Simulation summary

r2SCANh run on Cu16Zn7BeGe8S32 (P-42m) finished: cell volume (Z = 1) = 1174 Å³
HSE06 run on silver thallium sulfide (AgTlS2) (#12) (remark: doubtful: this method may have relaxed the cell to another structure than the given one) finished: unit-cell volume (Z = 2) = 170.4 Å³, volume per atom = 21.30 Å³
r²SCAN run on body-centered cubic Ag finished: volume of the conventional unit cell = 34.98 Å³, number of atoms in the cell = 2, volume per atom = 17.49 Å³
EAM (force field) run on D022 TaAl3 (I4/mmm) finished: unit-cell volume = 134.7 Å³, number of atoms in the cell = 8
r2SCAN+U run on NaMgGaF6 (R3) finished: volume of the unit cell (hexagonal axes) = 326.7 Å³, number of formula units Z = 3
r²SCAN run on Cs1 N1 O2 (#152) finished: volume of the conventional unit cell = 291.5 Å³, number of formula units Z = 3
r²SCAN run on Si2CSn (Ama2) finished: cell volume V (Z = 4) = 276.0 Å³
PBEsol run on SrMnHgGa2 (P4/mmm) finished: conventional cell volume = 109.0 Å³, number of atoms in the cell = 5
WC run on cubic AlP finished: cell volume V = 164.0 Å³, number of formula units Z = 4, volume per atom = 20.50 Å³
PBEsol run on BaSrSn2Cl12 (R-3m) finished: unit-cell volume (hexagonal axes) = 1559 Å³, number of formula units Z = 3
PBEsol run on zinc oxide (ZnO) finished: conventional cell volume (Z = 2) = 47.07 Å³
r²SCAN run on alpha-Cr finished: conventional cell volume (2 atoms) = 26.00 Å³, volume per atom = 13.00 Å³
PBE+D3(BJ) run on ReSTe (P-6m2) finished: cell volume V = 120.9 Å³, number of atoms in the cell = 6, volume per atom = 20.15 Å³
SevenNet-l3i5+D3(BJ) (machine-learned potential) run on rhombohedral Sb2Se3 finished: unit cell volume (hexagonal axes, Z = 3) = 388.4 Å³
r2SCAN+D3(BJ) run on Nb1 Pt2 S3 Se3 (#8) finished: unit cell volume (18 atoms) = 374.7 Å³, volume per atom = 20.82 Å³
r²SCAN run on terbium cobalt iodide (Tb2Co2I) (#194) finished: volume of the unit cell = 233.9 Å³, number of atoms in the cell = 10, volume per atom = 23.39 Å³
r2SCAN+rVV10 run on F1 Ga1 S1 (#156) finished: cell volume (3 atoms) = 57.15 Å³
r2SCANh run on Bi8 Ga14 O36 Ru1 Ti1 (#3) finished: volume of the unit cell = 778.2 Å³, number of atoms in the cell = 60
r²SCAN run on LiCaBi (Pnma) finished: cell volume = 312.4 Å³, number of atoms in the cell = 12, volume per atom = 26.03 Å³
EAM (force field) run on intermetallic TaTi3Cu3 (#183) finished: unit cell volume (7 atoms) = 105.8 Å³
r2SCAN+rVV10 run on Ag2 Se3 Te1 (#9) finished: unit cell volume = 546.5 Å³, number of atoms in the cell = 24
r²SCAN run on Mn6GeSi (Amm2) finished: cell volume = 209.8 Å³, number of atoms in the cell = 16
vdW-DF-C09 run on In5NAs4 (Imm2) finished: unit-cell volume = 515.6 Å³, number of atoms in the cell = 20
vdW-DF-cx run on rubidium sodium rhodium fluoride (Rb2NaRhF6) (#225) finished: unit-cell volume = 613.5 Å³, number of atoms in the cell = 40
HSEsol run on cesium scandium telluride (CsScTe2) (#122) finished: volume of the conventional unit cell (Z = 4) = 702.6 Å³, volume per atom = 43.91 Å³
r2SCAN+rVV10 run on Ba1 O3 Si1 (#14) finished: volume of the unit cell = 608.0 Å³, number of atoms in the cell = 40
CHGNet 0.3.0 (machine-learned potential) run on Hf3CO2 (Immm) finished: cell volume V (12 atoms) = 150.2 Å³
PBEsol run on magnesium cadmium copper oxide (MgCdCu2O4) (#156) finished: unit-cell volume = 96.07 Å³, number of atoms in the cell = 8
r²SCAN run on lead tin oxide (Pb3SnO8) (#71) finished: unit cell volume (Z = 2) = 325.4 Å³, volume per atom = 13.56 Å³
PBEsol run on Ca2 N3 P1 (#64) finished: unit cell volume (48 atoms) = 595.2 Å³
vdW-DF2 run on barium strontium arsenide (Ba2SrAs2) (#164) finished: unit cell volume (5 atoms) = 198.2 Å³
PET-MAD-S 1.6 (machine-learned potential) run on Hf4Si2CN (P-3m1) finished: unit-cell volume = 121.7 Å³, number of atoms in the cell = 8